Computed values

r2SCAN+D3(BJ) predicts that HgNO2 in P21/c has a cell volume V (16 atoms) of 265.6 Å³.